Within r²SCAN+rVV10 shifted to the HSE06 gap, K₂PbZrS₄ (No. 10) is found to have a n (λ = 589 nm, E nearly ⊥ ab) of 2.46, a n (E ∥ b, λ = 589 nm) of 3.15 and a 589 nm refractive index along an indicatrix axis inclined at 3° to a of 3.38.